Simulation summary

NbPt₅Zn₄ (P4/mmm)
functional: DFT-r2SCAN
energy above hull (E_hull): 9 meV atom⁻¹
cohesive energy of the solid: 4.72 eV/atom
DOS at EF: 0.30 per eV per atom
bare linear specific-heat coefficient γb: 7.2 mJ/(mol K²)
mass per unit volume: 15.16 g/cm³
E_form (SOC): -0.624 eV/atom

Y₆Pd₂Ag (Immm)
functional: DFT-r2SCAN
energy above hull (E_hull): 20 meV atom⁻¹
cohesive energy of the solid: 4.45 eV/atom
DOS at EF: 0.95 per eV per atom
bare linear specific-heat coefficient γb: 20.16 mJ/(mol K²)
mass per unit volume: 5.99 g/cm³

Sr₂ZnSbO₆ (P2₁/c)
functional: DFT-r2SCAN
energy above hull (E_hull): 66 meV atom⁻¹
cohesive energy of the solid: 4.63 eV/atom
DOS at EF: 0.53 per eV per atom
bare linear specific-heat coefficient γb: 12.6 mJ/(mol K²)
mass per unit volume: 5.99 g/cm³
E_form (SOC): -2.165 eV/atom

Na3CrV3Se8 (R-3m)
functional: DFT-r2SCAN
energy above hull (E_hull): 24 meV atom⁻¹
cohesive energy of the solid: 3.79 eV/atom
DOS at EF: 0.48 per eV per atom
bare linear specific-heat coefficient γb: 17.1 mJ/(mol K²)
mass per unit volume: 4.60 g/cm³

Hf₂Pd₃Pt (P4mm)
functional: DFT-r2SCAN
energy above hull (E_hull): 86 meV atom⁻¹
cohesive energy of the solid: 6.03 eV/atom
DOS at EF: 0.57 per eV per atom
bare linear specific-heat coefficient γb: 7.98 mJ/(mol K²)
mass per unit volume: 14.25 g/cm³
E_form (SOC): -0.901 eV/atom

Sc₂InGa₂ (P4/mbm)
functional: DFT-r2SCAN
energy above hull (E_hull): 0.0 meV atom⁻¹
cohesive energy of the solid: 3.87 eV/atom
DOS at EF: 0.55 per eV per atom
bare linear specific-heat coefficient γb: 6.50 mJ/(mol K²)
mass per unit volume: 5.77 g/cm³

SrCuGa₂ (R3̄m)
functional: DFT-r2SCAN
energy above hull (E_hull): 67 meV atom⁻¹
cohesive energy of the solid: 3.23 eV/atom
DOS at EF: 0.49 per eV per atom
bare linear specific-heat coefficient γb: 4.64 mJ/(mol K²)
mass per unit volume: 5.52 g/cm³

ordered Sr₀.₂₅Ca₀.₇₅Zn (P4/mmm)
functional: DFT-r2SCAN
energy above hull (E_hull): 43 meV atom⁻¹
cohesive energy of the solid: 1.94 eV/atom
DOS at EF: 0.64 per eV per atom
bare linear specific-heat coefficient γb: 3.00 mJ/(mol K²)
mass per unit volume: 3.80 g/cm³